First-principles data

With HSE06+D3(BJ), we obtain for Pt$_{2}$S$_{3}$Te [P3m1] (remark: doubtful: it relaxed to a cell whose proportions differ from the given one's by over 8%) an electronic density of states near the Fermi level (within about 0.2 eV) of 0.101 states/eV per atom.
Calculations on LiSr$_{3}$SbO$_{6}$ [R$\bar{3}$c] with r2SCAN yield a convex hull distance ΔE$_{hull}$ of 0.0 meV atom⁻¹, a cohesive energy of 5.03 eV/atom, a theoretical density of 5.23 g cm⁻³ and a formation energy per atom including spin-orbit coupling of -2.615 eV/atom.
Calculations on MnCr$_{2}$SbO$_{8}$ [Cmmm] with r2SCAN+U yield a G of 118 GPa, a Young's modulus of elasticity of 303 GPa, a Poisson ratio (ν) of 0.28, a theoretical density of 5.62 g cm⁻³, a bulk modulus (K) of 228 GPa and an elastic anisotropy (universal index) of 1.8.
With rev-vdW-DF2, we obtain for MoTeSe [P31c] an energy barrier for interlayer sliding of 0.37 meV/Å² and a sliding energy barrier (higher value if there are two interlayer gaps) of 0.37 meV/Å².
With r2SCAN, we obtain for alpha-Y2Si2O7 [P-1] a F$_{vib}$ including zero-point energy at 50 K of 84 meV atom⁻¹, a F$_{vib}$ including zero-point energy at 100 K of 83 meV atom⁻¹, a F$_{vib}$ including zero-point energy at 200 K of 76 meV atom⁻¹, a F$_{vib}$ including zero-point energy at 298 K of 62 meV atom⁻¹, a F$_{vib}$ including zero-point energy at 600 K of -13 meV atom⁻¹ and a F$_{vib}$ including zero-point energy at 1000 K of -165 meV atom⁻¹.
With r2SCAN + SOC, we obtain for Hf$_{2}$Co$_{3}$Zn [R$\bar{3}$m] a magnetization due to electron spin of 0.44 T.
With r2SCAN+rVV10, we obtain for Bi$_{4}$O$_{5}$S [Pca2$_{1}$] a calculated bandgap of 1.22 eV.
With r2SCAN, we obtain for Ca$_{2}$YNbO$_{6}$ [Pc] a band gap pressure coefficient of 11.1 meV/GPa, a calculated band-gap deformation potential dE_g/d ln V of -1.39 eV and a bulk modulus (K) of 125 GPa.
Calculations on the 99Ru Mössbauer spectrum of Zr2V3Ru [R-3m] with r2SCAN yield a Ru isomer shift relative to Ru metal of 0.34 mm/s, a Ru quadrupole coupling constant of 0.44 mm/s, a principal component of the electric field gradient at the ruthenium site of 5.64 ×10²¹ V/m² and an electric field gradient asymmetry η at the ruthenium nucleus of 0.03.
Calculations on Cu$_{2}$CdSiSe$_{4}$(001) [I$\bar{4}$2m] (a half-occupied layer of Cu termination above 2 Se) with r2SCAN yield a surface energy σ of 0.30 J/m2.
Calculations on L10 PtMn (-1.6% uniaxial strain along [001]) with PBEsol+DMFT yield a largest persistent d-electron local moment in the paramagnet of 3.938 Bohr magnetons and a highest instantaneous on-site magnetic moment of the d electrons of 4.041 Bohr magnetons.
Calculations on InGa$_{2}$BSb$_{4}$ [R3m] with PET-OMat-S (machine-learned potential) yield a Hill-averaged shear modulus G$_{H}$ of 23.91 GPa, a Young's modulus (Voigt–Reuss–Hill average) of 61.63 GPa, a C$_{11}$ of 79.16 GPa, a C$_{12}$ of 31.68 GPa, a C$_{13}$ of 28.55 GPa and a C$_{33}$ of 104.6 GPa.
Calculations on Li$_{2}$Y$_{2}$PaS$_{6}$ [C2/m] with r2SCAN shifted to the HSE06 gap yield a calculated onset–gap separation (E$_{onset}$ − E$_{gap}$) of 0.07 eV, an optical absorption edge at 10 μm⁻¹ (direct transitions only) of 4.49 eV, a direct optical absorption coefficient α at λ = 589 nm of 8.3 per μm and a η$_{max}$ of an ideal 0.5 μm thick solar cell (direct transitions only) of 23.6 %.
With r2SCAN+rVV10, we obtain for trigonal SiO$_{2}$(10$\bar{1}$0) on a pyroxene-type BiGaO$_{3}$(100) substrate, coincidence cell 2 a minimum interfacial distance of 1.63 Å.
Calculations on LaRh$_{3}$ in contact with 4H-SiC(0001) with r2SCAN with HSE06 band edges (remark: this method failed its lab check) yield an n-type Schottky barrier of 1.68 eV and a p-type Schottky barrier of 1.45 eV.
With r2SCAN, we obtain for ZrGeSb [P4/nmm] a ρ$_{a}$(300 K) of 17 μΩ cm and an electrical resistivity along the c axis at 300 K of 75 μΩ cm.
With HSE06, we obtain for NiSi$_{64}$(100) [P$\bar{4}$3m] (8 Si termination above 8 Si, 8 Si, 8 Si, 8 Si, 8 Si and NiSi$_{8}$, from the bulk band edges) a surface electron affinity of 4.78 eV.
Calculations on YCu$_{2}$GaAl [Imm2] with r2SCAN yield an atomic volume of 17.0 Å3/atom.
Calculations on Eu$_{2}$RhSbO$_{7}$ [Imma] with r2SCAN yield an average Eu Bader charge of 2.02 e, an average Rh Bader charge of 1.52 e, an average Sb Bader charge of 3.05 e and an average O Bader charge of -1.23 e.
Calculations on mobile electrons in Y$_{4}$Si$_{2}$O$_{7}$S$_{3}$ [I4$_{1}$/amd] with HSE06 yield a S at carrier concentration 1e+18 cm⁻³ and T = 300 K of -536 μV/K, a S at carrier concentration 1e+19 cm⁻³ and T = 300 K of -339 μV/K, a S at carrier concentration 1e+20 cm⁻³ and T = 300 K of -157 μV/K and a S at carrier concentration 1e+21 cm⁻³ and T = 300 K of -8 μV/K.
With r2SCAN, we obtain for NbFe$_{2}$Rh$_{3}$ [P$\bar{4}$m2] an atomic volume of 13.7 Å3/atom.
Calculations on MoUNa2O6 [P21/c, monoclinic] with r2SCAN+U yield a Curie temperature T$_{C}$ of 55 K, a magnetic ordering temperature in the mean-field approximation of 72 K, an asymptotic Curie temperature of 72 K, a spin-wave bandwidth of 32 meV, a spin-wave exchange stiffness D of 129 meV Å² and an A$_{exch}$ of 0.82 pJ/m.
With r2SCAN, we obtain for LaNiAl [Pnma] a position of the reflectivity dip of 560 nm and a reflectance at the dip of 52 %.
With r2SCAN+rVV10, we obtain for (C2H6OS)(CH2Cl2) [P-1] a stiffness matrix element C$_{44}$ of 4.2 GPa, a stiffness matrix element C$_{55}$ of 7.9 GPa, a stiffness matrix element C$_{66}$ of 5.8 GPa, a stiffness matrix element C$_{14}$ of 1.2 GPa, a stiffness matrix element C$_{15}$ of 0.8 GPa and a stiffness matrix element C$_{16}$ of 0.1 GPa.
Calculations on mobile electrons in InAlS$_{2}$ [C2/c] with HSE06 + SOC yield a maximum power factor per unit relaxation time (PF/τ) for Seebeck magnitudes ≥ 100 μV/K at 600 K of 9.2 ×10¹⁰ W/(m K² s) and a maximum power factor per unit relaxation time (PF/τ) for Seebeck magnitudes ≥ 100 μV/K at 900 K of 19 ×10¹⁰ W/(m K² s).
Calculations on Sr$_{2}$RuCuN [P4/mmm] with r2SCAN yield a stiffness matrix element C$_{11}$ of 114 GPa, a stiffness matrix element C$_{12}$ of 20.4 GPa, a stiffness matrix element C$_{13}$ of 28.1 GPa, a stiffness matrix element C$_{33}$ of 340 GPa, a stiffness matrix element C$_{44}$ of 22.2 GPa and a stiffness matrix element C$_{66}$ of 22.5 GPa.
Calculations on Cu3Co3Se8 [R-3m] with r2SCAN yield a 3d orbital population per Cu atom (occupied states) of 9.6, a normalized first moment of the occupied Cu 3d projected density of states about E$_{F}$ of -3.01 eV, a 3d orbital population per Co atom (occupied states) of 7.7, a normalized first moment of the occupied Co 3d projected density of states about E$_{F}$ of -1.85 eV, a 4p orbital population per Se atom (occupied states) of 4.5 and a normalized first moment of the occupied Se 4p projected density of states about E$_{F}$ of -3.71 eV.
Calculations on Va$_\text{Se}$ in Mg$_{4}$ZnSe$_{5}$ [R3m] (site 3a at 0 0 0.75, in the growth that favours it most) with r2SCAN+rVV10 with HSE06 band edges yield a midgap formation energy of 2.42 eV.
With r2SCAN+rVV10 with HSE06 band edges, we obtain for H$_\text{i}$ in aluminum selenide (Al$_{2}$Se$_{3}$) [Cc] (in the growth that favours it most) a midgap formation energy of 1.50 eV.
Calculations on Pr$_{3}$TiSb$_{5}$ [P6$_{3}$/mcm] with r2SCAN+rVV10 yield a Pr 5d partial density of states at the Fermi level per eV per Pr atom of 0.26, a Ti 3d partial density of states at the Fermi level per eV per Ti atom of 0.62, a Sb 5s partial density of states at the Fermi level per eV per Sb atom of 0.010 and a Sb 5p partial density of states at the Fermi level per eV per Sb atom of 0.32.
With r2SCAN, we obtain for Pt$_{3}$Cu$_{3}$In$_{2}$ [Pmmm] (remark: metallic, and in good metals electrons carry most of the heat) a Pugh ratio (K/G) of 2.81, a speed of sound (longitudinal) of 4.29 km/s, a sound velocity v$_{T}$ (shear mode) of 2.11 km/s, a Debye sound velocity v$_{D}$ of 2.37 km/s, a Debye temperature T$_{D}$ of 285 K and a minimal lattice thermal conductivity (k$_{min}$) of 0.78 W/(m·K).
With r2SCAN, we obtain for La$_{3}$Ni$_{2}$Cu$_{2}$Si$_{4}$ [Immm] a stiffness matrix element C$_{11}$ of 195 GPa, a stiffness matrix element C$_{12}$ of 55.8 GPa, a stiffness matrix element C$_{13}$ of 65.1 GPa, a stiffness matrix element C$_{22}$ of 165 GPa, a stiffness matrix element C$_{23}$ of 72.7 GPa and a stiffness matrix element C$_{33}$ of 182 GPa.